DFT results

formula & symmetry & functional & remark & enthalpy of mixing ΔH_mix from the I-4m2 end members AuAg2In and AuNi2In [meV per atom] \\
\hline
AuNiAgIn & F222 & RPA@r²SCAN & doubtful: it includes the strain energy of another functional's geometry & 54.12 \\